{"formula": "Sr6UO8", "sg": "Fm-3m", "case": "absolute temperature 300 K", "xc": "r²SCAN+U", "cutoff frequency for 50% of the phonon heat transport [cm⁻¹]": 46, "cutoff frequency for 90% of the phonon heat transport [cm⁻¹]": 129}